DFT results

With r²SCAN and r²SCAN+rVV10, we obtain for C₄H₁₂BKO₁₂Sr in #1 (remark: signs depend on the cell's orientation) an EO coefficient r23 of -0.34 pm/V, an EO coefficient r21 of 0.23 pm/V, an EO coefficient r51 of -0.14 pm/V, an EO coefficient r52 of -0.11 pm/V, an EO coefficient r53 of 0.11 pm/V and an EO coefficient r32 of 0.11 pm/V.